{"formula": "LiNbIrTl", "sg": "F-43m, #216", "xc": "DFT (PBEsol)", "remark": "without LO-TO splitting", "highest phonon wavenumber at q = 0 (without LO–TO splitting) [cm-1]": 394}